tetragonal CaMgSe<sub>2</sub> (P4/mmm, No. 123); DFT (r2SCAN); distance to the next valence band: 0.00 eV
rhombohedral caesium hexafluoroantimonate (CsSbF<sub>6</sub>) (R-3, No. 148); DFT (r2SCAN); distance to the next valence band: 0.00 eV
C32H24N2O8Rh2 (C2/m); r²SCAN+rVV10; distance to the next valence band: 0.00 eV
monoclinic K<sub>2</sub>Hg<sub>3</sub>Te<sub>2</sub> (C2/m, No. 12); r²SCAN+rVV10; distance to the next valence band: 0.16 eV
tetragonal PrYCu<sub>2</sub>O<sub>2</sub>S<sub>2</sub> (P4mm, No. 99); DFT (r2SCAN); distance to the next valence band: 0.00 eV
monoclinic KThCl<sub>5</sub> (C2/c, No. 15); r²SCAN+rVV10; distance to the next valence band: 0.00 eV
Ca7RuN6 (Pbcn); DFT (r2SCAN); distance to the next valence band: 0.00 eV
CaAl6(SO4)4(OH)12 (R-3m); r²SCAN+rVV10; distance to the next valence band: 0.00 eV